Al3B3As4Sb2 [P3m1]; PET-OMat-S (machine-learned potential); cell volume: 244.4 Å³; number of formula units Z: 1; volume per atom: 20.36 Å³
Al3Ag2 [P-3m1]; PET-OMat-S (machine-learned potential); cell volume: 91.41 Å³; number of atoms in the cell: 5
NbZrBa2O6 [P4/mmm]; revPBE; cell volume: 148.7 Å³; number of formula units Z: 1
PdLa2Mg2 [I4/mmm]; vdW-DF-C09; cell volume (10 atoms): 262.5 Å³
AlGa2PAs2 [C2]; DFT-PBEsol; cell volume: 524.9 Å³; number of atoms in the cell: 24
YNa2AsO4 [P2/m]; DFT-r2SCAN; cell volume: 103.5 Å³; number of formula units Z: 1
AlGa3S4Se2 [Cm]; DFT-r2SCAN; cell volume (20 atoms): 495.5 Å³; volume per atom: 24.78 Å³
ZnSnCl6 [R-3]; rMS-RPBEl; cell volume (hexagonal axes): 612.1 Å³; number of atoms in the cell: 24
cubic perovskite TiCaO3; DFT-r2SCAN; cell volume (Z = 1): 57.15 Å³; volume per atom: 11.43 Å³
NaGdPo2 [R-3m]; r2SCAN+rVV10; cell volume (hexagonal axes, 12 atoms): 406.0 Å³
ZrGeTe4 [Cmc2_1]; DFT-r2SCAN; cell volume: 754.6 Å³; number of formula units Z: 4; volume per atom: 31.44 Å³
AsSb3STe5 [R3m]; SCAN+rVV10; cell volume (hexagonal axes, 30 atoms): 887.8 Å³
2H-NbLiS2 [P6_3/mmc]; DFT-PBEsol; cell volume (Z = 2): 123.4 Å³
rutile HfO2 [P42/mnm]; PET-OMat-S (machine-learned potential); cell volume (Z = 2): 76.18 Å³
HgCdBeSe3 [Cm]; DFT-HSE06; cell volume: 294.1 Å³; number of atoms in the cell: 12
CsGeAsTe3 [P2_1/m]; r2SCAN+rVV10; cell volume (Z = 2): 424.1 Å³; volume per atom: 35.34 Å³